Computed values

| crystal | space group | system | method | remark | result |
|---|---|---|---|---|---|
| Sc5Cu4Zn | P4/mmm | - | r²SCAN | - | ΔH_f -0.30 eV per atom |
| tetragonal molybdenum dioxide (100) contact to trigonal germanium dioxide (10-10), lattice match 2 | - | - | r2SCAN+rVV10 with HSE06 band edges | this method failed a lab check: a barrier's change between two metals on one substrate | electron injection barrier 2.14 eV; hole injection barrier 3.29 eV |
| Rb2PtAs2 | Cmcm | - | r2SCAN+rVV10 | - | m_e* 0.63 m_0 |
| ordered CaSe0.5S0.5 | R-3m | holes in the valence band | HSE06 with spin–orbit coupling | - | Seebeck coefficient at 300 K and a carrier concentration of 1e+18 cm⁻³ 438 μV/K; Seebeck coefficient at 300 K and a carrier concentration of 1e+19 cm⁻³ 250 μV/K; Seebeck coefficient at 300 K and a carrier concentration of 1e+20 cm⁻³ 115 μV/K; Seebeck coefficient at 300 K and a carrier concentration of 1e+21 cm⁻³ 38 μV/K |
| NaHgOsO4 | Cmcm | - | r2SCAN+rVV10 | - | density of states effective mass for electrons 3.3 m_0; effective density of states for electrons at T = 300 K 1.5e+20 cm⁻³; gap to the next-higher conduction band in the same spin channel 0.03 eV; valence-band hole effective mass 29 m_0; m_h* (DOS) 15 m_0; effective DOS N_v (T = 300 K) 1.5e+21 cm⁻³ |
| MnInMoF6 | P-31c | at 300 K | r2SCAN+U | - | size of cubic forces relative to harmonic forces in per cent for classical thermal motion 22; 4ph percentage of the scattering rate of heat-carrying modes 30; tunnelling contribution as a percentage of thermal conductivity 38 |
| ordered CdTe0.2Se0.8 | P3m1 | electron carriers | HSE06 with spin–orbit coupling | - | Seebeck coefficient at 600 K and a carrier concentration of 1e+18 cm⁻³ -301 μV/K; Seebeck coefficient at 600 K and a carrier concentration of 1e+19 cm⁻³ -124 μV/K |
| La3RhC4(015) surface | Immm | - | r2SCAN+rVV10 | perhaps lowered by a distortion | γ_surf 0.96 J/m2 |
| Bi2MgO5 | Cmcm | - | r²SCAN | - | calculated E_gap 0.00 eV |
| Sr6Rh5O15 | R32 | - | r²SCAN | - | T_MFA 193 K; θ_CW 37 K |
| SrAgSn3 | I4mm | - | r²SCAN | - | plasma energy 4.93 eV; root mean square (RMS) electron velocity on the Fermi surface 10.0 ×10⁵ m/s; figure of merit ρ_0λ 22.6 ×10⁻¹⁶ Ω m²; lowest free-carrier plasma energy 2.09 eV; largest intraband plasma frequency 5.85 eV; product of resistivity and electron mean free path along the most favourable axis 16.8 ×10⁻¹⁶ Ω m² |
| ErPtAs | P63/mmc | - | r²SCAN | - | reflectivity for light of wavelength 450 nm 41 %; reflectivity for light of wavelength 550 nm 42 %; reflectivity for light of wavelength 633 nm 46 %; reflectivity for light of wavelength 650 nm 48 % |